Calculated properties

| Formula | Space group | Theory | Result |
|---|---|---|---|
| Co3 Pd1 Si4 | No. 146 | MACE-MPA-0 (machine-learned potential) | conventional cell volume (hexagonal axes, 24 atoms) 276.8 Å³; volume per atom 11.53 Å³ |
| Br4 Tl2 Zn1 | No. 132 | r²SCAN | conventional cell volume (14 atoms) 459.2 Å³ |
| Cd1 Hg1 Mg1 S3 | No. 20 | PET-OMat-S (machine-learned potential) | conventional cell volume 607.9 Å³; number of atoms in the cell 24 |
| tetragonal LaC2 | No. 139 | revPBE+D3 | conventional cell volume (Z = 2) 99.78 Å³ |